Computed values

- BeF3Rb in No. 19: r2SCAN meta-GGA (remark: signs depend on the cell's orientation) SHG tensor component d14 -0.01 pm/V
- InSbSe in Cm: r2SCAN meta-GGA (remark: signs depend on the cell's orientation) SHG tensor component d33 26.6 pm/V, SHG tensor component d31 19.4 pm/V, SHG tensor component d32 -17.2 pm/V, SHG tensor component d13 13.4 pm/V, SHG tensor component d12 -0.86 pm/V, SHG tensor component d11 0.79 pm/V
- In2MgO6Sn in No. 146: r2SCAN meta-GGA (remark: signs depend on the cell's orientation) SHG tensor component d33 -1.88 pm/V, SHG tensor component d11 1.24 pm/V, SHG tensor component d22 0.45 pm/V, SHG tensor component d31 -0.17 pm/V
- B3La2Na3O9 in No. 38: r2SCAN meta-GGA (remark: signs depend on the cell's orientation) SHG tensor component d33 1.79 pm/V, SHG tensor component d31 -1.73 pm/V, SHG tensor component d32 -0.54 pm/V
- LaN5Si3 in No. 19: r2SCAN meta-GGA (remark: signs depend on the cell's orientation) SHG tensor component d14 -2.93 pm/V
- Ag2CuPS4 in No. 82: r2SCAN meta-GGA (remark: signs depend on the cell's orientation) SHG tensor component d31 24.3 pm/V, SHG tensor component d14 17.9 pm/V
- AlGaSe2Te2Zn in No. 1: r2SCAN meta-GGA (remark: signs depend on the cell's orientation) SHG tensor component d14 -43.5 pm/V, SHG tensor component d23 -8.10 pm/V, SHG tensor component d32 7.86 pm/V, SHG tensor component d22 -7.34 pm/V, SHG tensor component d31 -5.67 pm/V, SHG tensor component d11 -5.59 pm/V
- Ba2Cu2F2STe in No. 99: r2SCAN meta-GGA (remark: signs depend on the cell's orientation) SHG tensor component d31 4.04 pm/V, SHG tensor component d33 1.36 pm/V
- sulvanite-type copper tantalum selenide in No. 215: r2SCAN meta-GGA (remark: signs depend on the cell's orientation) SHG tensor component d14 -8.69 pm/V
- Cu6TaNbS8 in P-4m2: r2SCAN meta-GGA (remark: signs depend on the cell's orientation) SHG tensor component d31 -7.13 pm/V
- Mg2HgCdSe4 in I-42m: r2SCAN meta-GGA (remark: signs depend on the cell's orientation) SHG tensor component d14 -22.6 pm/V
- Zn2InSbO6 in R3: r2SCAN meta-GGA (remark: signs depend on the cell's orientation) SHG tensor component d11 1.56 pm/V, SHG tensor component d31 1.40 pm/V, SHG tensor component d22 0.51 pm/V, SHG tensor component d33 -0.45 pm/V